Calculated properties

1. AlMnEr (Imma), (101) slab: r2SCAN surface energy σ 1.54 J/m2
2. CuV2O6 (P-1), (010) surface: r2SCAN (remark: perhaps lowered by a distortion) surface energy σ 0.58 J/m2
3. Nb3Al2 (P4/mbm), (100) surface, 10.4 Å film: PBEsol surface energy σ 2.62 J/m2
4. NaBTiO4 (I-4), (100) slab, 12.3 Å thick film: r2SCAN surface energy σ 1.90 J/m2
5. BaNa6I8 (Fm-3m), (110) slab: r2SCAN surface energy σ 0.31 J/m2
6. Chevrel phase Mo6InS8, (01-12) slab, terminated by S over half a layer of S and Mo: r2SCAN surface energy σ 0.51 J/m2
7. Mo3CaSe4 (P-1), (001) slab: r2SCAN surface energy σ 0.45 J/m2
8. ordered Mg0.75Hg0.25Te (P-43m), (331) slab: r2SCAN surface energy σ 0.40 J/m2